Calculated properties

Within r²SCAN with spin–orbit coupling, electrons in BaC2 in C2/c is found to have an absolute Seebeck coefficient S(T = 300 K) at doping level N = 1e+18 cm⁻³ of -435 μV/K, an absolute Seebeck coefficient S(T = 300 K) at doping level N = 1e+19 cm⁻³ of -242 μV/K and an absolute Seebeck coefficient S(T = 300 K) at doping level N = 1e+20 cm⁻³ of -85 μV/K. Within r²SCAN with spin–orbit coupling, electrons in Ba2CaGa2P4 in C2/m (remark: The undoped crystal's own electrons and holes change the coefficient by 10 μV/K or more up to 10¹⁸ per cm³ at 600 K and up to 10¹⁹ at 900 K, and the second set's often at heavier doping and lower temperature too. Those values hang on the gap, and on giving electrons and holes the same relaxation time. r2SCAN usually makes a gap too narrow. HSE06 gives these bands a gap of 0.86 eV) is found to have an absolute Seebeck coefficient S(T = 300 K) at doping level N = 1e+18 cm⁻³ of -433 μV/K, an absolute Seebeck coefficient S(T = 300 K) at doping level N = 1e+19 cm⁻³ of -245 μV/K, an absolute Seebeck coefficient S(T = 300 K) at doping level N = 1e+20 cm⁻³ of -114 μV/K and an absolute Seebeck coefficient S(T = 300 K) at doping level N = 1e+21 cm⁻³ of -14 μV/K. Electrons in the conduction band of orthorhombic LaGaO3 was studied in HSE06 with spin–orbit coupling, where its absolute Seebeck coefficient S(T = 300 K) at doping level N = 1e+18 cm⁻³ equals -396 μV/K, its absolute Seebeck coefficient S(T = 300 K) at doping level N = 1e+19 cm⁻³ equals -201 μV/K and its absolute Seebeck coefficient S(T = 300 K) at doping level N = 1e+20 cm⁻³ equals -72 μV/K. Electrons in inverse spinel Mg2SnO4 in Imma was studied in HSE06 with spin–orbit coupling, where its absolute Seebeck coefficient S(T = 300 K) at doping level N = 1e+18 cm⁻³ equals -351 μV/K, its absolute Seebeck coefficient S(T = 300 K) at doping level N = 1e+19 cm⁻³ equals -166 μV/K and its absolute Seebeck coefficient S(T = 300 K) at doping level N = 1e+20 cm⁻³ equals -47 μV/K.